According to r²SCAN+U, Na3Cu3Mn2O10 in Cm has a D_calc of 4.36 g cm⁻³.